Computed values

Task: estimate the r²SCAN result for orthorhombic AlMoHf (space group Imma, orthorhombic).
Answer: mean Bader basin volume (Hf) 16.0 Å³, mean Bader basin volume (Mo) 24.1 Å³ and mean Bader basin volume (Al) 12.5 Å³

Q: What does r2SCAN+U+rVV10 give for FeSnF6·6H2O (space group R-3)?
A: The mean Bader basin volume (Fe) is 9.6 Å³, the mean Bader basin volume (Sn) is 9.3 Å³, the mean Bader basin volume (O) is 19.2 Å³, the mean Bader basin volume (H) is 1.8 Å³ and the mean Bader basin volume (F) is 16.9 Å³.

Task: estimate the r²SCAN result for tetragonal Al2FeMn (space group P4/mmm, tetragonal).
Answer: mean Bader basin volume (Mn) 15.0 Å³, mean Bader basin volume (Fe) 16.3 Å³ and mean Bader basin volume (Al) 11.1 Å³

Q: What does r2SCAN+U give for orthorhombic MoNaH2F8 (space group Cccm, orthorhombic)?
A: The mean Bader basin volume (Na) is 8.2 Å³, the mean Bader basin volume (Mo) is 8.9 Å³, the mean Bader basin volume (H) is 1.0 Å³ and the mean Bader basin volume (F) is 15.7 Å³.

Task: estimate the r²SCAN result for tetragonal Sn4AuCu3Ca2 (space group P-4m2, tetragonal).
Answer: mean Bader basin volume (Ca) 15.2 Å³, mean Bader basin volume (Cu) 18.5 Å³, mean Bader basin volume (Au) 26.3 Å³ and mean Bader basin volume (Sn) 26.4 Å³

Q: What does r²SCAN give for tetragonal Zn4Pd8Ca (space group I4/mmm, tetragonal)?
A: The mean Bader basin volume (Ca) is 12.9 Å³, the mean Bader basin volume (Pd) is 17.7 Å³ and the mean Bader basin volume (Zn) is 11.7 Å³.

Task: estimate the r²SCAN result for orthorhombic ZrRh2Ge (space group Cmcm, orthorhombic).
Answer: mean Bader basin volume (Rh) 18.4 Å³, mean Bader basin volume (Zr) 13.2 Å³ and mean Bader basin volume (Ge) 14.1 Å³

Task: estimate the r²SCAN result for HP-bismuth sesquioxide.
Answer: mean Bader basin volume (Bi) 19.2 Å³ and mean Bader basin volume (O) 13.9 Å³